Simulation summary

calcium thulium tantalum oxide Ca<sub>2</sub>TmTaO<sub>6</sub> (P2<sub>1</sub>/c) by hybrid DFT (HSE06) (remark: 4f levels left out) => calculated least direct gap 5.75 eV, calculated band gap with spin-orbit coupling 5.65 eV, calculated least direct gap with spin-orbit coupling 5.65 eV